Compound, Symmetry, Method, Result
Bi2Ca2O7, No. 74, DFT-PBEsol, cell volume V (44 atoms) 622.1 Å³
TaNbNi, P4/nmm, HISS, conventional cell volume (Z = 2) 91.98 Å³
BaMgF4 (barium magnesium tetrafluoride), No. 36, B3LYP, conventional cell volume 362.6 Å³; number of formula units Z 4; volume per atom 15.11 Å³
V3Ta3Ti2, No. 71, DFT-PBEsol, unit cell volume (16 atoms) 249.8 Å³; volume per atom 15.61 Å³
RuCrTa2, No. 225, MACE-MPA-0 (machine-learned potential), volume of the conventional unit cell (Z = 4) 245.8 Å³
Sr2TiSnO6, Fm-3m, DFT-PBEsol, conventional cell volume (Z = 4) 504.5 Å³
TlTcO4, I41/a, DFT (r2SCAN), volume of the conventional unit cell 430.1 Å³; number of atoms in the cell 24; volume per atom 17.92 Å³
TiTe4, No. 124, rev-vdW-DF2, unit cell volume 285.9 Å³; number of formula units Z 2
Al2Ni3Y, No. 65, DFT (r2SCAN), unit cell volume 176.5 Å³; number of formula units Z 2
YTiAu6, Pmm2, DFT (r2SCAN), volume of the unit cell (Z = 1) 146.9 Å³
InSe (indium(II) selenide), No. 139, HSE06+D3, unit-cell volume 189.6 Å³; number of atoms in the cell 8; volume per atom 23.70 Å³
Mo3Sb, No. 223, SevenNet-0 (machine-learned potential), volume of the unit cell 133.8 Å³; number of formula units Z 2; volume per atom 16.73 Å³
rhombohedral C3S, No. 160, DFT (r2SCAN), "cell volume (hexagonal axes, 81 atoms) 1103 Å³"
LiOCN (lithium cyanate), No. 160, hybrid DFT (HSE06), "cell volume V (hexagonal axes, 12 atoms) 132.7 Å³"
Mg2BaSi2O7, No. 15, DFT (r2SCAN), unit cell volume 1264 Å³; number of formula units Z 8
La2MgBaO5, No. 71, MACE-MPA-0 (machine-learned potential), unit cell volume (Z = 2) 285.0 Å³
CsSnP, R3m, DFT (r2SCAN), conventional cell volume (hexagonal axes) 303.8 Å³; number of atoms in the cell 9
Ca5Cl2Br8, No. 85, DFT-PBEsol, unit cell volume 795.4 Å³; number of formula units Z 2; volume per atom 26.51 Å³
BiBa, No. 187, DFT-PBEsol, conventional cell volume (Z = 2) 175.5 Å³
TlGeS3, No. 162, rev-vdW-DF2, unit-cell volume (10 atoms) 234.5 Å³
As2SO, P-1, rVV10, cell volume V (8 atoms) 169.3 Å³; volume per atom 21.16 Å³
Zn3PdRhBa, No. 187, DFT (r2SCAN), unit cell volume 115.1 Å³; number of atoms in the cell 6
Fe3S, No. 82, PET-OMat-S (machine-learned potential), unit cell volume (Z = 8) 363.0 Å³
IrTi3Hf4Si8, No. 6, DFT-PBEsol, volume of the unit cell 247.0 Å³; number of atoms in the cell 16